Computed values

At the HSE06 level, Mg₂Zn₂S₃Se [P3m1] shows a unit-cell volume (8 atoms) of 177.3 Å³ and a volume per atom of 22.17 Å³.
According to PBE, triclinic CuWO₄ [P-1] has a unit-cell volume of 142.4 Å³ and a number of formula units Z of 2.
According to r2SCAN, Pt₁₀PbGe [P-1] has a unit-cell volume (12 atoms) of 192.9 Å³ and a volume per atom of 16.07 Å³.
At the PBE level, KPtTl₃ [Pm-3m] shows a unit-cell volume of 165.9 Å³ and a number of atoms in the cell of 5.
At the r²SCAN+D3(BJ) level, Sn₃TiTeSe₇ [Cm] shows a unit-cell volume (Z = 2) of 630.0 Å³.
At the HISS level, La₄ScSbSe₂ [P2/m] shows a unit-cell volume of 250.1 Å³, a number of formula units Z of 1 and a volume per atom of 31.26 Å³.
At the PBE level, FeCr₂CSn [P4/mmm] shows a unit-cell volume (5 atoms) of 60.93 Å³ and a volume per atom of 12.19 Å³.
According to rev-vdW-DF2, SnPtS₂Se₂ [P-3m1] has a unit-cell volume of 134.5 Å³ and a number of formula units Z of 1.